Calculated properties

Q: What does r2SCAN give for SrScGa2Al2 [P-3m1]?
A: The reflection dip wavelength λ_dip is 410 nm and the reflectance at the dip is 45 %.

Task: estimate the r2SCAN result for Li2CuCl3 [Imm2].
Answer: electron density-of-states effective mass 0.45 m_e, conduction band effective density of states Nc at 300 K 7.7e+18 per cm³, energy difference between the first and second conduction bands 2.46 eV, mh* 5.2 m_e, DOS effective mass m*_DOS (holes) 13 m_e and valence band effective density of states Nv at 300 K 1.2e+21 per cm³

Task: estimate the r2SCAN+rVV10 result for P21/m HfTe3(001) on Fm-3m Mg2Sn(111) (remark: this method failed a lab check: work of separation).
Answer: work of separation 0.763 J/m^2

Q: What does r2SCAN+rVV10 give for fcc Al(100)/defect chalcopyrite ZnAl2Se4(001), fit 2 (remark: this method failed a lab check: work of separation)?
A: The work of separation is 0.659 J/m^2.

Q: What does r2SCAN give for WPtCu [P4/nmm]?
A: The nearest-neighbour Cu–Cu distance is 2.47 angstrom, the Pt–Cu nearest-neighbor distance is 2.69 angstrom and the W–Pt nearest-neighbor distance is 2.73 angstrom.

Task: estimate the PBEsol, with HSE06's band energies result for MoS2 [P6_3/mmc] (carriers: holes).
Answer: acoustic-phonon contribution to the hole resistivity, to the nearest 5% 80 % and hole DOS effective mass from the HSE06 band structure 0.63 m_e

Task: estimate the r2SCAN result for L21 Pd2ZrIn(111) surface (outermost layer In, subsurface Pd and, on the other side, outermost layer Pd, subsurface Zr).
Answer: average surface energy 1.64 J/m^2 and isotropic part of the mean tensile surface stress 0.8 N/m

Task: estimate the r2SCAN result for Sc3Ni4Sn2 [P-3m1].
Answer: Bader partial charge averaged over Sc sites 1.43 e, Bader partial charge averaged over Ni sites -0.83 e and Bader partial charge averaged over Sn sites -0.49 e

Q: What does r2SCAN with HSE06 band edges give for S on Zn's site in CdZn2S3 [Cc] (site 4a at 0.0 0.25 0.5, in the growth that favours it most)?
A: The formation energy with the Fermi level at midgap is 2.31 eV.

Q: What does r2SCAN give for ZrRu3Al2 [P4/mmm]?
A: The G-modulus is 96.0 GPa, the modulus of elasticity is 249 GPa, the Poisson's coefficient ν is 0.30, the theoretical density is 8.47 g/cm3, the hydrostatic bulk modulus is 206 GPa and the universal elastic anisotropy (AU) is 0.20.

Q: What does AM05 give for Sc4Te5Se [C2] (remark: doubtful)?
A: The CBM effective mass is 1.16 m_e.

Task: estimate the LDA result for KHCl2 [R-3m].
Answer: CBM effective mass 0.49 m_e

Task: estimate the r2SCAN+U result for RbPuO3 [Pm-3m].
Answer: energy above hull (E_hull) 45 meV atom⁻¹ and theoretical density 7.90 g/cm3

Q: What does HSE06 give for C4H4FN3O [P2_1/c]?
A: The computed smallest direct gap is 4.50 eV and the computed SOC-corrected band gap is 4.01 eV.

Q: What does PBEsol+SOC give for K2OsBr6 [C2/m] (remark: doubtful: the gap is so narrow that the bands may be crossed or inverted)?
A: The computed energy gap is 0.05 eV.

Q: What does r2SCAN+rVV10 give for KRhP [P4/nmm]?
A: The potassium electric field gradient (Vzz) is -1.35 ×10²¹ V/m², the asymmetry parameter of the electric field gradient at K is 0.00, the unsigned quadrupole coupling constant (QCC) of K is 1.97 MHz, the highest pure quadrupole resonance frequency of potassium is 0.986 MHz, the rhodium electric field gradient (Vzz) is 0.97 ×10²¹ V/m² and the asymmetry parameter of the electric field gradient at Rh is 0.00.

Task: estimate the r2SCAN result for Sr2NiPt3Sn4 [P-4m2].
Answer: hyperbolic bandwidth 0.00 eV and average interband ε₂ between 800 and 2500 nm 37

Task: estimate the r2SCAN+U result for BaV2O5 [Pmmn].
Answer: magnetization M 0.00 μB/atom

Q: What does PBEsol+SOC give for Eu2CN2Cl2(100) surface [C2/m] (t_film = 9.4 Å)?
A: The maximum spin magnetic moment on a single atom is 6.620 Bohr magnetons and the maximum absolute site-resolved orbital moment m_orb is 0.094 Bohr magnetons.

Q: What does PBEsol give for Sr2CaCoS6 [P2_1/c] (spins antiparallel between neighbouring (001) planes)?
A: The electronic density of states near the Fermi level (within about 0.4 eV) is 0.740 states/eV per atom, the maximum spin magnetic moment on a single atom is 0.432 Bohr magnetons and the energy difference ΔE relative to the calculation started from ferromagnetic (FM) order is 8.13 meV per Co atom.

Q: What does r2SCAN give for YTaSi [I4/mmm]?
A: The largest local spin moment inside an integration sphere is 0.18 Bohr magnetons.

Measurements on P3N5 (phase not stated) find a formation enthalpy of -71.4 kcal/mol (relative to white phosphorus).
Task: estimate the r2SCAN result for γ-P3N5 [Imm2].
Answer: formation energy from the elements -0.33 eV per atom

Task: estimate the r2SCAN+SOC result for electron carriers in TlAlF4 [C2/c].
Answer: Seebeck coefficient α for a doping density of 1e+18/cm³ at 900 K -728 μV/K, Seebeck coefficient α for a doping density of 1e+19/cm³ at 900 K -530 μV/K, Seebeck coefficient α for a doping density of 1e+20/cm³ at 900 K -333 μV/K and Seebeck coefficient α for a doping density of 1e+21/cm³ at 900 K -145 μV/K

Q: What does r2SCAN give for Ir2ZrGa [I4/mmm]?
A: The average interband ε₂ between 800 and 2500 nm is 5.9.

Q: What does r2SCAN+U give for CrVMo2O6 [R3] (calculated at 600 K)?
A: The Λ_median of heat-carrying phonons is 36 nm, the median vg of heat-carrying phonons is 3.5 km/s and the τ_median of heat-conducting phonons is 8.7 ps.

Task: estimate the r2SCAN result for NaBa2ReO6 [Fm-3m].
Answer: formation energy from the elements -2.55 eV per atom

Q: What does r2SCAN+rVV10 give for Pnma Ni2Si(101) on P63/mmc WS2(0001)?
A: The minimum interfacial distance is 2.14 angstrom and the interfacial dipole is 0.362 eV.

Q: What does r2SCAN give for AgAu2 [P-3m1]?
A: The n(Ag 4d) per atom summed over filled states is 9.9, the barycentre of the filled part of the Ag 4d band referenced to the Fermi energy is -4.55 eV, the n(Au 5d) per atom summed over filled states is 9.8 and the barycentre of the filled part of the Au 5d band referenced to the Fermi energy is -4.25 eV.

Q: What does HSE06+SOC give for p-type carriers in γ′-GaSe?
A: The Seebeck coefficient α for a doping density of 1e+18/cm³ at 900 K is 571 μV/K, the Seebeck coefficient α for a doping density of 1e+19/cm³ at 900 K is 374 μV/K and the Seebeck coefficient α for a doping density of 1e+21/cm³ at 900 K is 56 μV/K.

Q: What does PBEsol give for V2FeCo3 [C2] (+4.5% biaxial strain in (001), no Poisson relaxation)?
A: The electronic density of states near the Fermi level (within about 0.2 eV) is 1.290 states/eV per atom, the electron spin polarization in an energy window around EF is -28.09 %, the maximum spin magnetic moment on a single atom is 2.132 Bohr magnetons and the half-trace of the in-plane stress tensor (compression negative) is 19.22 GPa.

Q: What does r2SCAN give for Y4Sn2Sb [I-42d]?
A: The yttrium electric field gradient (Vzz) is -1.37 ×10²¹ V/m², the asymmetry parameter of the electric field gradient at Y is 0.74, the tin electric field gradient (Vzz) is 6.41 ×10²¹ V/m², the asymmetry parameter of the electric field gradient at Sn is 0.14, the antimony electric field gradient (Vzz) is 9.53 ×10²¹ V/m² and the asymmetry parameter of the electric field gradient at Sb is 0.00.

Task: estimate the HSE06+BSE result for LiZnNO4 [I-4].
Answer: EB of the lowest-lying direct exciton 1.515 eV, lowest bright exciton energy 5.726 eV and 589 nm refractive index with excitonic contributions included 1.721